Simulation summary

When Tb2SiO4Se in Pbcm is calculated with DFT-r2SCAN, the volume of the conventional unit cell is 453.4 Å³, the number of formula units Z is 4 and the volume per atom is 14.17 Å³.

When Hf2SSe2Te in Pm is calculated with r2SCAN+D3(BJ), the volume of the conventional unit cell is 158.6 Å³, the number of formula units Z is 1 and the volume per atom is 26.43 Å³.

When ilmenite-type MgSnO3 in #148 is calculated with DFT-PBEsol, the volume of the conventional unit cell (hexagonal axes, 30 atoms) is 340.4 Å³.

We ran r2SCAN+D3(BJ) on Na2Li2TaNb3O12 in #146 and found that its volume of the conventional unit cell (hexagonal axes, 60 atoms) is 673.9 Å³ and its volume per atom is 11.23 Å³.

When LiCuHPS4 in #1 is calculated with DFT-r2SCAN, the volume of the conventional unit cell (Z = 1) is 143.8 Å³.

When LaRe2B2 in #139 is calculated with DFT-PBEsol, the volume of the conventional unit cell (Z = 2) is 167.2 Å³ and the volume per atom is 16.72 Å³.

We ran DFT-r2SCAN on wurtzite GaN in #186 and found that its volume of the conventional unit cell (4 atoms) is 45.75 Å³ and its volume per atom is 11.44 Å³.

We ran PET-OMat-S (machine-learned potential) on Pd2PbGe in #31 and found that its volume of the conventional unit cell (8 atoms) is 154.4 Å³.